Computed values

Q: What does r2SCAN give for monoclinic Mg2Pd2Si (C2/c, #15)?
A: The hyperbolic bandwidth is 0.00 eV and the mean imaginary dielectric constant ε₂ due to interband transitions at wavelengths of 800 to 2500 nm is 33.

Q: What does PBEsol+SOC give for VBiTe (Pmn21) (remark: not the ground state)?
A: The DOS within ~0.2 eV of EF is 0.745 states/eV per atom, the maximum atom-resolved spin moment is 1.991 Bohr magnetons and the maximum absolute local orbital moment is 0.036 Bohr magnetons.

Q: What does HSE06 give for a (11-20) slab of rhombohedral lead metastannate (R-3c, #167) (11.6 Å thick)?
A: The E_vac − E_CBM is 3.79 eV.

Task: estimate the r2SCAN result for NbPd4Au2 (P1).
Answer: ΔHf -0.26 eV atom⁻¹

Q: What does r2SCAN give for rhombohedral Sc4Pd2AuZn (R-3m, #166)?
A: The electric field gradient Vzz at Pd is 0.61 ×10²¹ V/m², the asymmetry parameter η of the Pd EFG tensor is 0.00, the abs(CQ) for Pd is 9.66 MHz, the highest Pd NQR frequency is 2.90 MHz, the electric field gradient Vzz at Zn is -0.94 ×10²¹ V/m² and the asymmetry parameter η of the Zn EFG tensor is 0.00.

Q: What does r2SCAN+rVV10 give for tetragonal La2MgBi (P4/mmm, #123)?
A: The 450 nm reflectance is 50 %, the 550 nm reflectance is 57 %, the 633 nm reflectance is 52 % and the 650 nm reflectance is 51 %.

Task: estimate the the study of a defect in HSE06 (with r2SCAN+rVV10's lattice and size correction) result for the Mo_Ge defect in β-germanium disulfide (P2_1/c, #14).
Answer: donor level below the CBM (HSE06) 2.54 eV, HSE06 acceptor ionisation energy of the defect, measured from the top of the valence band 3.03 eV and min(ET − EV, EC − ET) for the deepest defect level in HSE06 1.01 eV

Q: What does r2SCAN+rVV10 give for a random alloy of Cd0.114Zn0.886Se (P63mc)?
A: The mixing enthalpy is 5.6 meV/atom, the ΔH_mix/[x(1 − x)] is 0.110 eV per shared site, the density is 5.39 g/cc and the unit-cell volume increase over the Vegard value is -0.1 %.